Calculated properties

Within r²SCAN+rVV10, SmNa3Br6 (R-3) is found to have a u_rms of Na along c at 298 K of 0.188 angstrom, a Na RMS displacement ⊥ c at 298 K of 0.177 angstrom, a u_rms of Sm along c at 298 K of 0.120 angstrom, a Sm RMS displacement ⊥ c at 298 K of 0.144 angstrom, a u_rms of Br along c at 298 K of 0.173 angstrom and a Br RMS displacement ⊥ c at 298 K of 0.170 angstrom.

Within DFT (r2SCAN), SrHfO3 (Cmcm) (+1% uniaxial strain along [100]) is found to have a directional harmonic mean hole mass ⟨1/mh*⟩⁻¹ of 2.410 m₀, a ΔE vs. the undeformed cell of 0.436 meV atom⁻¹ and an applied uniaxial stress (σ > 0 for tension) of 0.800 GPa.

Within DFT (r2SCAN), Pa2CrPbO8 (Cmmm) is found to have a Pugh's ratio B/G of 2.66, a longitudinal sound velocity vL of 5.28 km s⁻¹, a transverse elastic wave velocity vt of 2.64 km s⁻¹, an average acoustic velocity of 2.96 km s⁻¹, a Debye temperature of 365 K and a κph,min of 1.0 W/(m K).

La vacancy in LaTa3O9 (C2/m) was studied in r²SCAN with HSE06 band edges, where its (-2/-3) level relative to the valence band maximum equals 0.85 eV and its (-2/-3) level's depth below the conduction band minimum equals 2.94 eV.

Within DFT (r2SCAN), Pd5B2 (C2/c) (for T = 300 K) (remark: metallic, and in good metals electrons carry most of the heat; the lattice part leaves out scattering by electrons, so may be too high) is found to have an electronic part of the thermal conductivity at 300 K derived from the electrical resistivity via the W–F law of 38 W/(m K), a lattice thermal conductivity κL of 2.8 W/(m K), an isotope-pure lattice thermal conductivity (LTC) of 2.8 W/(m K), a phonon thermal conductivity for a grain size of 100 nm of 2.3 W/(m K), a thermal diffusivity due to phonons of 0.93 mm²/s, a CV of 2.98 MJ/(m³ K) and a heat-capacity-weighted phonon–phonon linewidth in per cent of frequency of 3.4.

Within r²SCAN+rVV10, bilayer HgBi2S4 is found to have a separation work of 0.565 J/m2, an interlayer shear force constant per unit area of 18.6 GPa/nm and a vertical separation Δz from the lower layer's top atom to the upper layer's bottom atom of 1.98 angstrom.

Ga8Ag2Cu (Immm) was studied in DFT (r2SCAN), where its imaginary part of the interband dielectric function at 3 eV equals 9.8 and its imaginary part of the interband dielectric function at 5 eV equals 3.1.

Within HSE06 with spin–orbit coupling, electron transport in ZrCdRbF7 (Cmcm) is found to have a thermoelectric power at 300 K and a carrier density of 1e+18 cm⁻³ of -429 μV K⁻¹, a thermoelectric power at 300 K and a carrier density of 1e+19 cm⁻³ of -236 μV K⁻¹ and a thermoelectric power at 300 K and a carrier density of 1e+20 cm⁻³ of -80 μV K⁻¹.

Fe6CoPd3Ni2 (P4mm) was studied in DFT (PBEsol), where its a equals 2.623 angstrom and its cell length c equals 21.06 angstrom.

Within DFT (r2SCAN), HfSc2B6 (P6/mmm) is found to have a hyperbolic bandwidth of 0.00 eV and a mean ε2 over 800–2500 nm (interband only, no Drude term) of 8.5.

Ga2Co3Ta (P-3m1) was studied in DFT (r2SCAN), where its theoretical band gap equals 0.00 eV.

Within DFT (r2SCAN), AgCs3Si4 (Pmmn) is found to have an energy separation ΔE to the next valence band of 0.00 eV.

Within DFT (r2SCAN), a NbS/ZnO(0001) Schottky contact is found to have an interfacial energy per unit area (γ_int) of 0.15 J/m2.

Within Meep, on r²SCAN+rVV10 with the gap of HSE06, BiHgNa3 (R3m) is found to have a dense L/S contrast of the mask of 95.0 % and a mask ΔBF between two pitches of 18.2 nm.

Within HSEsol, GeAs4O12 (Pbcn) is found to have a theoretical smallest direct gap of 4.58 eV, a crystallographic density Dx of 3.51 g/cm3 and a ΔE vs. competing phases of 94 meV atom⁻¹.

Within r²SCAN+rVV10, LiKTe2 (Pnma) is found to have a convex hull distance ΔE_hull of 42 meV atom⁻¹, a cohesive energy of 2.82 eV per atom, a crystallographic density Dx of 3.93 g/cm3 and a SOC-corrected formation energy of -0.931 eV per atom.

Within r²SCAN with HSE06 band edges, a substitutional chlorine impurity at the sulfur site in Sc2SrS4 (Pnma) (Wyckoff 4c, x = 0.38, y = 0.25, z = 0.53, in the chemical potential limit that most favors the defect) is found to have a defect formation energy ΔHD,q (q = +1, EF = EV) of -1.46 eV and a defect formation energy ΔHD,q (q = 0, EF = EV) of 0.84 eV.

CuTi3V2P6O24 (P1) was studied in r²SCAN+U shifted to the HSE06 gap, where its theoretical absorption onset energy minus bandgap equals 0.01 eV, its direct absorption onset at α = 10 μm⁻¹ equals 2.27 eV, its α at 589 nm (direct transitions only) equals 1.3 per μm and its ideal solar cell efficiency η (thickness L = 0.5 μm, direct absorption) equals 22.2 %.

Hole transport in Bi2Ge2O7 (C2/m) was studied in r²SCAN with spin–orbit coupling, where its largest ratio of power factor to scattering time at 300 K equals 8.2 ×10¹⁰ W/(m K² s), its largest ratio of power factor to scattering time at 600 K equals 21 ×10¹⁰ W/(m K² s) and its largest ratio of power factor to scattering time at 900 K equals 33 ×10¹⁰ W/(m K² s).

Within DFT (r2SCAN), IrNbSi (Pnma) is found to have an average phonon frequency of 234 cm-1, a Debye temperature ΘD based on the mean phonon frequency ⟨ω⟩ of 448 K, a largest phonon band gap of 132 cm-1, an energy of zero-point lattice vibrations of 43.4 meV atom⁻¹ and a specific isochoric heat capacity cv at T = 298 K of 0.211 J/(g K).

Mn2NdBaO5 (P4/mmm) was studied in r²SCAN+U, where its electron occupation of the 5p subshell per barium atom equals 5.9, its mean energy of the filled barium 5p states measured from the Fermi level equals -12.62 eV, its electron occupation of the 5d subshell per neodymium atom equals 1.3, its mean energy of the filled neodymium 5d states measured from the Fermi level equals -4.50 eV, its electron occupation of the 3d subshell per manganese atom equals 5.1 and its mean energy of the filled manganese 3d states measured from the Fermi level equals -3.91 eV.

Within DFT (r2SCAN), WGe2 (I4/mmm) is found to have a magnetization M of 0.00 μB/atom.

Within DFT (r2SCAN), AlCuMg14 (P-6m2) is found to have an incompressibility of 44 GPa.

Within MACE-MPA-0 (machine-learned potential), SrK2GeCl6 (R3) is found to have a min. optical phonon freq. at Γ (imag. as negative) of 51.66 cm-1.

Within r²SCAN+rVV10, SnGa2Se4 (Cccm) is found to have a first-order pressure coefficient of the electronic gap of -100 meV/GPa, a theoretical dE_g/d ln V of 3.94 eV, a theoretical V(∂Eg^dir/∂V) of 3.54 eV and a B of 39.2 GPa.

Within DFT (r2SCAN), Ni2Ba2O5 (I41/amd) is found to have a crystallographic density Dx of 5.70 g/cm3, a ΔE vs. competing phases of 112 meV atom⁻¹ and a cohesive energy of 4.96 eV per atom.

Sn2SrF11 (Cmmm) was studied in DFT (r2SCAN), where its hole effective mass along the c axis equals 1.8 m₀, its hole mass along the b-axis equals 5.3 m₀ and its m*h,a equals 26 m₀.

Within HSE06 with spin–orbit coupling, holes in CaAl2Si2-type BaCd2As2 (P-3m1) is found to have a thermoelectric power at 600 K and a carrier density of 1e+18 cm⁻³ of 515 μV K⁻¹, a thermoelectric power at 600 K and a carrier density of 1e+19 cm⁻³ of 324 μV K⁻¹, a thermoelectric power at 600 K and a carrier density of 1e+20 cm⁻³ of 160 μV K⁻¹ and a thermoelectric power at 600 K and a carrier density of 1e+21 cm⁻³ of 68 μV K⁻¹.

Within DFT (r2SCAN), CuNiFe (Imm2) is found to have an unscreened free-electron (Drude) plasma energy of 6.88 eV, a minimum unscreened plasma energy over polarizations of 6.40 eV, a ħω of the lowest plasmon of 11.65 eV, a plasmonic figure of merit −ε′/ε″ at 633 nm of 0.14, a solar absorptivity of the opaque material of 34 % and a T_vis of a 10 nm film of 18 %.

Within DFT (r2SCAN), ZnIrBa2O6 (Fm-3m) ((001) biaxial strain, ε = +1%) (remark: not the ground state) is found to have a min. optical phonon freq. at Γ (imag. as negative) of 110.0 cm-1.

CoAl(110) in contact with Al2SiO5(101) was studied in r²SCAN+rVV10, where its film–substrate separation equals 1.57 angstrom.

The (010) face of Ru5V7 (Cmmm) (18.9 Å thick film) was studied in PET-MAD-S 1.6 (machine-learned potential), where its γ_surf equals 2.49 J/m2.